Q: What does DFT (LDA) give for cubic NaBaScWO$_6$ in F$\bar{4}$3m (remark: doubtful)?
A: The electron band mass is 0.58 mₑ.

Q: What does r2SCAN+rVV10 give for rhombohedral Tl$_2$ZnSnBr$_6$ in R$\bar{3}$?
A: The electron band mass is 0.37 mₑ.

Q: What does r2SCAN+rVV10 give for monoclinic Rb$_2$UAs$_2$S$_6$ in C2/m?
A: The electron band mass is 32.00 mₑ.

Q: What does DFT (r2SCAN) give for tetragonal La$_2$HAsO in I$\bar{4}$m2?
A: The electron band mass is 0.57 mₑ.

Q: What does DFT (r2SCAN) give for cubic K$_2$CdZnF$_6$ in Fm$\bar{3}$m?
A: The electron band mass is 0.47 mₑ.

Q: What does r2SCAN+rVV10 give for Cs3SO4F in P-43m?
A: The electron band mass is 0.46 mₑ.

Q: What does r2SCAN+rVV10 give for triclinic C$_5$H$_{10}$BrN$_3$O in P$\bar{1}$?
A: The electron band mass is 2.50 mₑ.

Task: estimate the r2SCAN+U result for MnMoO4 in Cmcm.
Answer: electron band mass 8.50 mₑ

Task: estimate the r2SCAN+U+rVV10 result for monoclinic NiUCl$_6$ in C2/m.
Answer: electron band mass 11.00 mₑ

Q: What does r2SCAN+rVV10 give for rhombohedral ZrHTeBr in R3m?
A: The electron band mass is 0.82 mₑ.

Q: What does SCAN give for triclinic LiBaSbICl$_5$ in P1?
A: The electron band mass is 0.77 mₑ.

Q: What does r2SCAN+rVV10 give for Na2(OH)F in P21/m?
A: The electron band mass is 0.54 mₑ.

Q: What does DFT (LDA) give for LuNbO4 in Cmc21?
A: The electron band mass is 1.44 mₑ.

Q: What does DFT (r2SCAN) give for monoclinic AgAlGe$_2$O$_6$ in C2/c?
A: The electron band mass is 0.42 mₑ.

Task: estimate the DFT (r2SCAN) result for SnNb(PO4)2 in C2/m.
Answer: electron band mass 5.90 mₑ

Q: What does DFT (r2SCAN) give for hexagonal CsAl$_3$(Se$_2$O$_5$)$_3$(SeO$_3$)$_2$ in P$\bar{6}$2c?
A: The electron band mass is 5.50 mₑ.

Task: estimate the DFT (LDA) result for monoclinic SrCaYAgSe$_4$ in P2/m.
Answer: electron band mass 0.39 mₑ

Task: estimate the DFT (r2SCAN) result for rhombohedral Zn$_2$BiSbO$_6$ in R$\bar{3}$.
Answer: electron band mass 0.35 mₑ

Task: estimate the r2SCAN+U result for triclinic CuNi$_2$TeO$_6$ in P1.
Answer: electron band mass 4.80 mₑ

Task: estimate the r2SCAN+rVV10 result for trigonal SrCa$_2$Cl$_6$ in P$\bar{3}$1m.
Answer: electron band mass 0.94 mₑ

Task: estimate the DFT (r2SCAN) result for RbLu(SeO4)2 in C2/m.
Answer: electron band mass 0.61 mₑ

Task: estimate the DFT (r2SCAN) result for monoclinic K$_2$Be$_2$Si$_3$O$_9$ in P2$_1$/c.
Answer: electron band mass 0.53 mₑ

Q: What does r2SCAN+U give for tetragonal CoF$_3$ in P4/mbm?
A: The electron band mass is 30.00 mₑ.

Task: estimate the DFT (PBEsol) result for monoclinic Na$_6$AsPS$_8$ in Pm (-1% uniaxial deformation along [001]) (remark: doubtful).
Answer: electron band mass 1.85 mₑ

Q: What does DFT (r2SCAN) give for sulvanite Cu$_3$VS$_4$ in P$\bar{4}$3m?
A: The electron band mass is 2.20 mₑ.

Task: estimate the r2SCAN+rVV10 result for KLiZrCl6 in P-31c.
Answer: electron band mass 21.00 mₑ

Task: estimate the r2SCAN+rVV10 result for monoclinic CsCrP$_2$Se$_5$S$_2$ in C2.
Answer: electron band mass 4.20 mₑ

Task: estimate the r2SCAN+D3(BJ) result for cubic FrCsAgInCl$_6$ in F$\bar{4}$3m.
Answer: electron band mass 0.30 mₑ

Q: What does r2SCAN+U give for marsturite (NaCaMn$_3$Si$_5$O$_{14}$(OH))?
A: The electron band mass is 0.46 mₑ.

Task: estimate the DFT (r2SCAN) result for monoclinic Dy$_3$SbO$_3$ in C2/m.
Answer: electron band mass 2.60 mₑ

Task: estimate the r2SCAN+rVV10 result for orthorhombic SiC$_6$N$_4$H$_8$F$_6$ in Cmmm.
Answer: electron band mass 4.30 mₑ

Task: estimate the r2SCAN+rVV10 result for Cs2KAlSb2 in Ibam.
Answer: electron band mass 0.48 mₑ